Calculated properties

Ruddlesden-Popper distrontium titanate, (001) facet; DFT-r2SCAN; E_vac − E_VBM: 4.18 eV